Simulation summary

| Compound | Space group | Theory | Remark | Result |
|---|---|---|---|---|
| Ni | Fm-3m | DFT (LDA) | - | unit cell volume 39.90 Å³; number of atoms in the cell 4 |
| monoclinic SnZrS4 | C2/m, #12 | PBE+D3(BJ) | - | unit cell volume (24 atoms) 533.9 Å³; volume per atom 22.25 Å³ |
| tetragonal Pd3Co5 | P4/mmm, #123 | DFT-r2SCAN | - | unit cell volume (8 atoms) 100.2 Å³ |
| tetragonal ZnP3Br2 | I-42d, #122 | DFT-r2SCAN | - | unit cell volume (Z = 16) 3212 Å³ |
| K2AgPu2S6 | C2/m | r2SCAN+rVV10 | - | unit cell volume 599.3 Å³; number of atoms in the cell 22 |
| tetragonal Pb2MnSr | I4/mmm, #139 | MACE-MPA-0 (machine-learned potential) | not the ground state | unit cell volume 490.8 Å³; number of atoms in the cell 16; volume per atom 30.68 Å³ |
| orthorhombic CaBaNI | Pmm2, #25 | DFT-PBE | - | unit cell volume 137.9 Å³; number of formula units Z 1 |
| cubic CaBa3 | Fm-3m, #225 | r2SCAN+SOC | - | unit cell volume (16 atoms) 943.1 Å³; volume per atom 58.95 Å³ |
| orthorhombic ZnSi4C3N2 | Cmc21, #36 | DFT-r2SCAN | - | unit cell volume (40 atoms) 412.4 Å³ |
| NaSnP | P63mc | PET-OMat-S (machine-learned potential) | - | unit cell volume 157.3 Å³; number of formula units Z 2; volume per atom 26.22 Å³ |
| Li2PaF6 | P-31m | DFT-r2SCAN | - | unit cell volume (Z = 1) 109.4 Å³ |
| pseudowollastonite (calcium metasilicate) | C2/c, #15 | DFT-r2SCAN | - | unit cell volume (120 atoms) 1584 Å³ |